DFT results

Formula  Space group  Functional  Result
Cs2RbSr2Br7  I4/mmm  r2SCAN+rVV10  convex hull distance ΔE_hull 64 meV per atom; E_coh per atom 3.57 eV/atom; density ρ 3.54 g/cm³
AgSb₂F₁₂  No. 2  r2SCAN+rVV10  convex hull distance ΔE_hull 0.0 meV per atom; E_coh per atom 3.56 eV/atom; density ρ 4.69 g/cm³; heat of formation with spin-orbit effects included -2.257 eV/atom